Computed values

Task: estimate the r²SCAN result for the (100) surface of ThNiSn [F-43m] (ending in half a plane of Ni over ThSn).
Answer: outward relaxation of surface Ni atoms relative to the slab center -0.69 angstrom

Task: estimate the HSE06 + spin-orbit coupling result for conduction electrons in tetragonal Ag4HfTe4 [I-42m].
Answer: maximum PF/τ at room temperature 13 ×10¹⁰ W/(m K² s), maximum PF/τ at 600 K 22 ×10¹⁰ W/(m K² s) and maximum PF/τ at 900 K 30 ×10¹⁰ W/(m K² s)

Q: What does r²SCAN give for the 1s core orbital of boron in tetragonal Ta2B [I4/mcm] (reference: ZrB2, in space group 191)?
A: The E_B referred to the Fermi level is 187.29 eV, the ΔBE is -0.61 eV, the initial-state core-level shift is -0.30 eV and the screening correction to the initial-state core-level shift is -0.31 eV.

Q: What does r²SCAN give for tetragonal V4RuGa [P4/mmm] (remark: metallic, and in good metals electrons carry most of the heat)?
A: The ratio of bulk to shear moduli (K/G) is 1.67, the speed of sound (longitudinal) is 6.63 km s⁻¹, the transverse sound velocity is 3.83 km s⁻¹, the Debye velocity is 4.25 km s⁻¹, the Debye temperature is 529 K and the minimum lattice thermal conductivity κ_min is 1.4 W/(m·K).

Task: estimate the r2SCAN with HSE06 band edges result for a S vacancy defect (VS) in monoclinic NdCuS2 [P21/c] (atomic position 4e: 0.41, 0.12, 0.72) (remark: 4f levels left out).
Answer: charge-state transition level (2+/0) referenced to the VBM 1.02 eV, charge-state transition level (2+/0) under the CBM 1.05 eV, charge-state transition level (0/-) referenced to the VBM 1.90 eV, charge-state transition level (0/-) under the CBM 0.17 eV, charge-state transition level (-/2-) referenced to the VBM 2.00 eV and charge-state transition level (-/2-) under the CBM 0.06 eV

Q: What does r²SCAN give for orthorhombic Sr2Rh3Ga5 [Ibam]?
A: The density of states at the Fermi level is 0.50 per eV per atom.

Q: What does r2SCAN+rVV10 give for triclinic Y6RuCl10 [P-1]?
A: The ruthenium electric field gradient (V_zz) is -22.2 ×10²¹ V/m², the asymmetry parameter of the electric field gradient at Ru is 0.15, the modulus of the ruthenium nuclear quadrupole coupling e²Qq/h is 247 MHz and the highest ν_NQR(Ru) is 73.7 MHz.

Q: What does r²SCAN give for Sr4Ta2O9 [P63/m]?
A: The tantalum 5d occupation number per atom is 2.4, the occupied Ta 5d band centre relative to the VBM is -2.97 eV, the oxygen 2p occupation number per atom is 5.1 and the occupied O 2p band centre relative to the VBM is -1.58 eV.

Q: What does HSE06+D3 give for orthorhombic ordered Hg0.75Cd0.25Se [Pmn21]?
A: The computed band-gap energy is 0.34 eV.

Task: estimate the r2SCAN+rVV10 result for Pm-3m ZrRu(100) on I4/mmm WSi2(001), fit 2.
Answer: W_sep 5.62 J/m2, closest atomic contact across the interface 2.64 angstrom and V_CPD -0.463 eV

Task: estimate the r²SCAN result for a dilute Cu solute in AuSn2 [Pbca] (remark: it replaces Au; with a chemical potential of -0.29 eV for the replaced atom).
Answer: solution energy referenced to the solute's elemental chemical potential 0.41 eV

Task: estimate the MS-B86bl result for trigonal RbCuScF6 [P312] (remark: doubtful: the average over energy may be far from the value at the Fermi level itself, and can even change the other way).
Answer: density of states N(E) averaged over approximately E_F ± 0.2 eV 0.619 states/eV per atom

Task: estimate the r²SCAN result for rhombohedral MgCdZnS3 [R3m] (uniaxially strained by -1% along [11-20]).
Answer: static relative permittivity 8.0

Q: What does r2SCAN+rVV10 give for In(101) on Al-ended LiAlO2(101) (γ-LiAlO2 structure)?
A: The interfacial spacing d is 1.96 angstrom.

Q: What does r²SCAN give for MgTeO4 [Pnc2]?
A: The energy above the convex hull is 21 meV/atom, the E_coh per atom is 4.31 eV per atom, the ρ_calc is 5.45 g cm⁻³ and the heat of formation with spin-orbit effects included is -1.742 eV per atom.

Q: What does r2SCAN0 give for cubic ZnCr2O4 [Fd-3m]?
A: The spin magnetic moment μ_S on the chromium atom is 2.47 Bohr magnetons.

Task: estimate the r²SCAN result for SnGe2Si [I-42d].
Answer: electron DOS mass m_de 0.75 mₑ, N_C (300 K) 1.6e+19 per cm³, energy separation to the next conduction band 0.00 eV, hole effective mass m_h* 0.26 mₑ, m_dh* 0.61 mₑ and 300 K effective density of valence-band states N_V 1.2e+19 per cm³

Q: What does r²SCAN give for hexagonal Mg3RhIr2Ga3 [P-62m]?
A: The real permittivity ε′ at 633 nm is -4.6 and the imaginary dielectric function ε_2(633 nm) is 12.

Q: What does HSE06 give for the rhombohedral HgPbO3 (11-20) surface [R-3] (5.8 Å thin film)?
A: The surface electron affinity χ is 5.89 eV.

Q: What does revPBE0 give for monoclinic Cd2Zn4STe5 [Cm]?
A: The computed band-gap energy is 2.38 eV.

Task: estimate the r²SCAN result for monoclinic Cu4MnTeSe3 [Cm].
Answer: net magnetic moment μ 0.37 μB per atom

Q: What does r²SCAN give for GaAlB2N4 [R3m] (-0.5% biaxial strain in the (0001) plane)?
A: The volume per atom is 8.3 A^3/atom.

Task: estimate the r²SCAN result for orthorhombic CdSiPBi [I212121].
Answer: unit-cell edge length a 5.876 angstrom, b lattice parameter 6.254 angstrom, unit cell dimension c 11.62 angstrom, ρ_calc 5.918 g cm⁻³, mean distance to the closest neighbouring atom 2.474 angstrom and shortest center-to-vertex distance in the Cd coordination polyhedron 2.642 angstrom

Task: estimate the r2SCAN with spin-orbit coupling, self-consistent result for hexagonal Fe3C [P6322].
Answer: K (self-consistent r2SCAN+SOC) 1.29 MJ/m³ and MCA energy per magnetic atom calculated self-consistently with r²SCAN 0.110 meV

Task: estimate the r²SCAN result for orthorhombic RuAsP [Pmn21].
Answer: Kurtz–Perry effective second-harmonic generation coefficient d_KP 45.8 pm/V, largest nonlinear optical coefficient d with fundamental and second harmonic polarised in the same direction 68.9 pm/V and Miller coefficient 0.008 pm/V

Task: estimate the HSE06+D3(BJ) result for PtTeSe [P2/m].
Answer: volume per atom 21.2 A^3/atom

Q: What does r2SCAN+rVV10 give for rhombohedral C9H27Si3Sn [R32]?
A: The tin 5s occupation number per atom is 1.3, the occupied Sn 5s band centre relative to the VBM is -6.21 eV, the tin 5p occupation number per atom is 2.8, the occupied Sn 5p band centre relative to the VBM is -0.95 eV, the silicon 3p occupation number per atom is 2.1 and the carbon 2p occupation number per atom is 3.7.

Q: What does HSEsol give for the orthorhombic CoPt2Ni (110) surface [Pmm2] (6.5 Å thin film)?
A: The computed band-gap energy is 0.00 eV.

Q: What does r²SCAN give for orthorhombic PaCoAu [Cmcm]?
A: The worst-axis ρ_0λ is 53.3 ×10⁻¹⁶ Ω m².

Task: estimate the HSE06 result for orthorhombic ZnAlCrO4 [Imma].
Answer: formation energy per atom -2.48 eV per atom

Task: estimate the r²SCAN result for orthorhombic YAgAl2 [Cmcm].
Answer: yttrium 4d occupation number per atom 2.2, centre of gravity of the occupied Y 4d states with respect to the Fermi energy -2.35 eV, silver 4d occupation number per atom 9.7, centre of gravity of the occupied Ag 4d states with respect to the Fermi energy -5.94 eV, aluminum 3p occupation number per atom 2.4 and centre of gravity of the occupied Al 3p states with respect to the Fermi energy -3.03 eV

Task: estimate the HSE06 result for monoclinic Rb2NdPuTe4 [P2/m] (remark: 4f levels left out).
Answer: computed lowest direct bandgap 1.91 eV